Computed values

PBE run on Ce2RhIn8 (P4/mmm) finished: density = 7.91 g/cm³, energy above competing phases = -3 meV/atom, cohesive energy = 3.43 eV/atom, states at Fermi level = 1.30 per eV per atom
r2SCAN+U run on Li2ZnGeO4 (I-42m), without spin polarization finished: density = 4.21 g/cm³
r2SCAN+U run on Rb3Mn2Br7 (I4/mmm) finished: density = 3.85 g/cm³, energy above competing phases = 11 meV/atom
r²SCAN run on MnZnGa (P4/nmm) finished: density = 6.80 g/cm³, cohesive energy = 2.56 eV/atom, states at Fermi level = 0.424 per eV per atom
r²SCAN run on SrMgVN3 (Cc) finished: density = 3.96 g/cm³, energy above competing phases = 36 meV/atom, cohesive energy = 4.98 eV/atom
r2SCAN+U run on Co2Al3F15 (P2/m) finished: density = 3.13 g/cm³, energy above competing phases = 33 meV/atom
r²SCAN run on V9Si6N2 (P312), without spin polarization finished: density = 5.27 g/cm³, cohesive energy = 5.40 eV/atom, states at Fermi level = 0.63 per eV per atom
r²SCAN run on Ba2MnZn2As2O2 (I4/mmm) finished: density = 6.13 g/cm³, cohesive energy = 3.96 eV/atom, states at Fermi level = 0.05 per eV per atom
r²SCAN run on KCr2OsO6 (C2221) finished: density = 4.88 g/cm³, energy above competing phases = 38 meV/atom, cohesive energy = 5.22 eV/atom
r²SCAN run on Si2ON2 (I4/m), without spin polarization finished: density = 2.57 g/cm³, cohesive energy = 6.13 eV/atom [expt.: Si2ON2 (orthorhombic, Cmc21): density 2.81 g/cm³ (theoretical (full) density)]
r2SCAN+rVV10 run on TlBaSnSbTe5 (Cmc2_1) finished: density = 6.33 g/cm³, cohesive energy = 3.23 eV/atom, states at Fermi level = 0.014 per eV per atom
r2SCAN+rVV10 run on Li3NbO4 (P-1) finished: density = 3.48 g/cm³, energy above competing phases = 28 meV/atom
r2SCAN+U run on LiFeW2O8 (C2/c) finished: density = 7.11 g/cm³, energy above competing phases = -20 meV/atom [expt.: density 7.15 g/cm³ (X-ray density)]
r2SCAN+U run on CdMn3O4 (I-42m) finished: density = 5.06 g/cm³, energy above competing phases = 39 meV/atom
r²SCAN run on Ba2MgH6 (P-3m1) finished: density = 3.99 g/cm³, energy above competing phases = -23 meV/atom, cohesive energy = 2.77 eV/atom
PBE run on Ca3SiO (Pm-3m) finished: density = 2.60 g/cm³, energy above competing phases = -13 meV/atom, cohesive energy = 4.15 eV/atom, states at Fermi level = 0.00 per eV per atom